Simulation summary

Pd7Tl in Fm-3m; DFT-PBEsol; lowest optical phonon at the zone centre (negative if imaginary): 82.15 cm⁻¹
gamma-InSe in R3m; rev-vdW-DF2; volume: 29.9 Å³ per atom
Ag(100) [Fm-3m] on a Cu2WS4(001) [I-42m] substrate; r²SCAN+rVV10 with HSE06 band edges (remark: this method failed a lab check: a barrier's change between two metals on one substrate); electron barrier: 0.480 eV; hole barrier: 1.82 eV
Al2SiS in I-42d; DFT-HSE06; theoretical least direct gap: 2.14 eV
Mg8Ga in I4/mmm, substitutional Sn impurity at the Ga site, 1 in 8; DFT (LDA) (remark: doubtful: it includes the strain energy of another functional's geometry); substitution energy: -0.21 eV
La2Au2Al in C2/m; DFT-r2SCAN; magnetic moment: 0.06 μB per atom
ScMnSi, (100) film, about 8 Å thick (on the ordered crystal's own axes); PBEsol+DMFT; largest lasting moment of a d shell in the paramagnet: 2.830 μB; largest instantaneous moment of a d shell: 3.133 μB
hexagonal Y2O2S in P-3m1, substitutional F impurity at the O site, in the growth that favours it most; r²SCAN with HSE06 band edges; formation energy with Fermi level at valence band top (charge +1): -3.11 eV